DFT results

Re₃MoB₄ [P3m1, trigonal]
functional: r2SCAN meta-GGA
compression modulus: 316 GPa

CuY₂RbS₄ [Cmcm, orthorhombic]
functional: r2SCAN meta-GGA
compression modulus: 58 GPa

Ta2Mn4GeSi [P4/mmm], on the lattice of V2Mn4GeSi
functional: HSE06 hybrid DFT
compression modulus: 401 GPa

NiLa₃ [Pnma, orthorhombic]
functional: r2SCAN meta-GGA
compression modulus: 25 GPa

Ni₁₂Fe₃Ge [P4/mmm, tetragonal]
functional: r2SCAN meta-GGA
compression modulus: 211 GPa

Os₂Cr₂O₁₁ [R3̄m, rhombohedral]
functional: r2SCAN+U+rVV10
compression modulus: 55 GPa

CsCl-type PdSc
functional: r2SCAN meta-GGA
compression modulus: 122 GPa

RhNi4 [I4/mmm]
functional: rVV10
compression modulus: 197 GPa

AuPt₃Sb₈ [R3̄, rhombohedral]
functional: r2SCAN meta-GGA
compression modulus: 106 GPa

Bi₃PdSr [Pmn2₁, orthorhombic]
functional: r2SCAN+rVV10
compression modulus: 57 GPa

InPd₂Mg₃ [P4/mmm, tetragonal]
functional: GGA-PBEsol
compression modulus: 65 GPa

MnScO3 [P21/c]
functional: r2SCAN+U
compression modulus: 137 GPa

Pb₂CsF₅ [I4/mmm, tetragonal]
functional: rev-vdW-DF2
compression modulus: 30 GPa

GaPdCoSc [F4̄3m, cubic]
functional: r2SCAN meta-GGA
compression modulus: 133 GPa

AlNi₂Dy₂ [Immm, orthorhombic]
functional: r2SCAN meta-GGA
compression modulus: 98 GPa

Na₃Fr₂ICl₄ [Cm, monoclinic]
functional: PET-MAD-S 1.6 (machine-learned potential)
compression modulus: 17 GPa

NaSr3Si4 [Pmm2]
functional: r2SCAN meta-GGA
compression modulus: 44 GPa

Mg₂SrBa₃ [P4mm, tetragonal]
functional: r2SCAN meta-GGA
compression modulus: 13 GPa

W₃Se₅S₅ [P1, triclinic]
functional: r2SCAN+rVV10
compression modulus: 36 GPa

Zn₂Rh₃Sr [P6/mmm, hexagonal]
functional: r2SCAN meta-GGA
compression modulus: 127 GPa

Bi₃La₆Te₂Se [C2/m, monoclinic]
functional: r2SCAN+rVV10
compression modulus: 58 GPa

C₁₂H₁₀N₄ [P2₁/c, monoclinic]
functional: r2SCAN+rVV10
compression modulus: 14 GPa

Ti₄GePN₂ [P6̄m2, hexagonal]
functional: r2SCAN meta-GGA
compression modulus: 190 GPa

Sn₅Co₆Sm₃ [Immm, orthorhombic]
functional: r2SCAN meta-GGA
compression modulus: 92 GPa

Al₂Ga₃InN₆ [P3m1, trigonal]
functional: PET-OMat-S (machine-learned potential)
compression modulus: 164 GPa

GaNa₄ICl₄ [C2/m, monoclinic]
functional: GGA-PBEsol
compression modulus: 23 GPa

Pt₂Ag₂O₇ [Fd3̄m, cubic]
functional: r2SCAN meta-GGA
compression modulus: 183 GPa

Cd₃Ir₂Sc₃ [P6̄2m, hexagonal]
functional: GGA-PBEsol
compression modulus: 109 GPa

Be₂Cd₃STe₄ [Cm, monoclinic]
functional: PET-OMAD-S (machine-learned potential)
compression modulus: 49 GPa

Cu₃Ba₂O₄Cl₂ [I4/mmm, tetragonal]
functional: r2SCAN meta-GGA
compression modulus: 57 GPa

K2LiMnH6 [P-3m1]
functional: r2SCAN meta-GGA
compression modulus: 18 GPa

CdCuSm [P6̄2m, hexagonal]
functional: r2SCAN meta-GGA
compression modulus: 74 GPa